Within r2SCAN meta-GGA, the oxygen–hydrogen complex (Oᵢ–Hᵢ) in elemental silicon is found to have an E_bind for (Hᵢ-Oᵢ)⁺¹ formed from Hᵢ⁺¹ + Oᵢ⁰ (positive = bound) of 0.32 eV and an E_bind for (Hᵢ-Oᵢ)⁻¹ formed from Hᵢ⁻¹ + Oᵢ⁰ (positive = bound) of 0.48 eV. CePd₂Ga [Pnma, #62] was studied in r2SCAN meta-GGA, where its Ce 5d PDOS at EF (states/eV/Ce atom) equals 0.56, its Ce 4f PDOS at EF (states/eV/Ce atom) equals 0.93, its Pd 4d PDOS at EF (states/eV/Pd atom) equals 0.17, its Ga 4s PDOS at EF (states/eV/Ga atom) equals 0.049 and its Ga 4p PDOS at EF (states/eV/Ga atom) equals 0.57. Within HSE06 hybrid DFT, the (1 0 0) surface of Sc₄O₄S₃ [Amm2, #38] (half a layer of ScO termination above S, from the bulk band edges) is found to have a surface ionisation energy of 5.75 eV. Within r2SCAN+rVV10, C20H12F6O4 [P-1] is found to have a CBM effective mass of 5.90 m_e.